Calculated properties

At the rVV10 level, AgSbS16F6 in No. 15 shows a cell volume (96 atoms) of 2070 Å³ and a volume per atom of 21.57 Å³.
According to AM05, LiCu4S4 in P-3m1 has a cell volume of 137.9 Å³ and a number of formula units Z of 1.
According to r²SCAN+rVV10, Cs2SrPbF6 in I4/m has a cell volume of 427.2 Å³ and a number of atoms in the cell of 20.
According to DFT-r2SCAN, Mn3Rh4Sn in No. 139 has a cell volume of 234.2 Å³ and a number of atoms in the cell of 16.
According to DFT-PBEsol, Ag8Cd in I4/mmm has a cell volume of 305.1 Å³ and a number of atoms in the cell of 18.
According to DFT-PBEsol, rock-salt gallium nitride in No. 225 has a cell volume of 75.29 Å³, a number of atoms in the cell of 8 and a volume per atom of 9.412 Å³.
According to SevenNet-l3i5 (machine-learned potential), LuHfZr2N4 in No. 10 has a cell volume of 98.61 Å³ and a number of atoms in the cell of 8.
At the DFT-HSE06 level, In6N2AsPSb2 in No. 8 shows a cell volume of 604.1 Å³ and a number of atoms in the cell of 24.
At the DFT-r2SCAN level, ScPdF6 in No. 2 shows a cell volume (Z = 1) of 108.5 Å³ and a volume per atom of 13.56 Å³.
At the DFT-PBEsol level, Ti3TaNb2Ru6 in No. 164 shows a cell volume (Z = 1) of 178.0 Å³.
According to DFT-PBEsol, KAgO2 in No. 63 has a cell volume of 299.9 Å³, a number of atoms in the cell of 16 and a volume per atom of 18.74 Å³.
According to DFT-PBEsol, Ba2Au5Sb2As in No. 115 has a cell volume (Z = 1) of 255.1 Å³.
According to optB88-vdW, InGaS2 in R3m has a cell volume (hexagonal axes) of 300.6 Å³, a number of formula units Z of 3 and a volume per atom of 25.05 Å³.
At the DFT-r2SCAN level, B2C2O7 in R32 shows a cell volume (hexagonal axes, Z = 9) of 990.0 Å³.
At the DFT-r2SCAN level, alpha-bismuth tantalate shows a cell volume (24 atoms) of 332.9 Å³ and a volume per atom of 13.87 Å³.
According to PBEsol+D3(BJ), C2ClNO in No. 2 has a cell volume (10 atoms) of 167.7 Å³.
At the SevenNet-l3i5 (machine-learned potential) level, Na2AgAsS4 in I-4 shows a cell volume (Z = 2) of 380.2 Å³.
According to r²SCAN+rVV10, CsInBr4 in No. 88 has a cell volume (Z = 4) of 959.5 Å³.
At the MACE-MPA-0 (machine-learned potential) level, IrCoSi4 in No. 166 shows a cell volume (hexagonal axes) of 515.8 Å³, a number of formula units Z of 6 and a volume per atom of 14.33 Å³.
At the DFT-r2SCAN level, tantalum monoboride in No. 225 shows a cell volume (Z = 4) of 96.28 Å³.
According to DFT-r2SCAN, rhenium diboride in No. 194 has a cell volume (Z = 4) of 106.6 Å³.
According to r²SCAN+rVV10, MgZnBeS3 in No. 29 has a cell volume (24 atoms) of 442.6 Å³.
At the DFT-r2SCAN level, Nb6Mo5Ni in No. 71 shows a cell volume of 392.2 Å³ and a number of formula units Z of 2.
According to r²SCAN+rVV10, RbNiBiF6 in No. 143 (remark: doubtful: it relaxed to a cell whose proportions differ from the given one's by over 8%) has a cell volume (Z = 1) of 132.1 Å³.